Calculated properties

DFT-PBEsol predicts that Si2GeSn (P3m1) has a unit cell volume of 96.02 Å³ and a number of atoms in the cell of 4.
PET-MAD-S 1.6 (machine-learned potential) gives In2GaAl3As6 (Cm) a volume of the conventional unit cell (Z = 2) of 591.7 Å³.
DFT-r2SCAN predicts that Y5Ir (No. 12) has a unit cell volume of 349.3 Å³, a number of formula units Z of 2 and a volume per atom of 29.11 Å³.
r2SCAN+rVV10 predicts that cubic InN has a unit cell volume (8 atoms) of 124.4 Å³.
DFT-r2SCAN gives FrLiHgSe2 (I-4m2) a cell volume V of 295.9 Å³, a number of atoms in the cell of 10 and a volume per atom of 29.59 Å³.
DFT-PBEsol gives Li3SbSe4 (No. 121) a volume of the conventional unit cell of 395.5 Å³ and a number of formula units Z of 2.
PET-OMat-S+D3(BJ) (machine-learned potential) gives Mg4Sn3S7 (No. 44) a cell volume (28 atoms) of 568.1 Å³.
DFT-r2SCAN predicts that Sc2NiAl (P4/mmm) has a unit cell volume of 69.89 Å³ and a number of formula units Z of 1.
SevenNet-0 (machine-learned potential) predicts that tetragonal AgInSe2 has a unit cell volume of 465.5 Å³ and a number of formula units Z of 4.
r2SCAN+U predicts that MnO2 (No. 166) has a volume of the conventional unit cell (hexagonal axes, Z = 3) of 99.09 Å³ and a volume per atom of 11.01 Å³.
DFT-r2SCAN predicts that ZnSiO2 (No. 187) has a unit cell volume (Z = 4) of 272.8 Å³.
SevenNet-l3i5 (machine-learned potential) predicts that cubic perovskite BaRuO3 (Pm-3m) has a unit-cell volume (5 atoms) of 67.12 Å³.
DFT-r2SCAN predicts that rock salt YAs has a unit cell volume (Z = 4) of 197.7 Å³.
DFT-PBEsol gives Mg3Zn3S5Se (No. 156) a conventional cell volume (12 atoms) of 256.7 Å³.
HISS gives rock-salt VC (Fm-3m) a cell volume of 68.24 Å³ and a number of formula units Z of 4.
DFT-r2SCAN predicts that cubic MoO3 has a volume of the conventional unit cell of 54.43 Å³ and a number of formula units Z of 1.
DFT-r2SCAN gives Gd2OsO7 (No. 63) a unit cell volume (40 atoms) of 632.8 Å³ and a volume per atom of 15.82 Å³.
MACE-MPA-0 (machine-learned potential) gives NaZnP (No. 129) a unit-cell volume (Z = 2) of 115.6 Å³.
PET-OMAD-S (machine-learned potential) gives HfZrO4 (No. 59) a conventional cell volume (12 atoms) of 131.7 Å³ and a volume per atom of 10.98 Å³.
DFT-r2SCAN predicts that BaSr3S4 (P4/mmm) has a unit cell volume of 232.8 Å³, a number of formula units Z of 1 and a volume per atom of 29.10 Å³.
PBE+D3(BJ) gives 1T-HfS2 a cell volume V of 64.54 Å³ and a number of formula units Z of 1.
DFT-r2SCAN gives Hf3AlN (No. 63) a cell volume V of 332.4 Å³ and a number of atoms in the cell of 20.
r2SCAN+rVV10 predicts that TiRuIrAl (No. 216) has a cell volume V (16 atoms) of 222.0 Å³ and a volume per atom of 13.87 Å³.
DFT-r2SCAN gives antiperovskite Mn3NiN (Pm-3m) a unit-cell volume of 58.40 Å³, a number of atoms in the cell of 5 and a volume per atom of 11.68 Å³.